Computed values

According to a learned potential, quasi-harmonic to first order, on a structure that the potential relaxed and DFT didn't, Sr2Pd3Ge4 (Cmcm) has an αL (directional avg., 300 K, ML potential) of 14.2 10⁻⁶/K, a thermodynamic Grüneisen parameter at 300 K computed with a machine-learned interatomic potential of 1.81, a thermal pressure coefficient αK_T at 300 K (MLIP) of 3.57 MPa/K, a MLIP-predicted coefficient of thermal expansion αa at 300 K of 22.5 10⁻⁶/K, a linear thermal expansion coefficient along the b axis at 300 K from a machine-learned potential of -2.4 10⁻⁶/K and an axial thermal expansivity (1/c)(dc/dT) at 300 K from an ML potential of 22.6 10⁻⁶/K.